Simulation summary

- B19 MoPt, -1% uniaxial strain parallel to [001]: PET-MAD-S 1.6 (machine-learned potential) softest optical mode frequency at q = 0 (negative if unstable) 93.29 cm⁻¹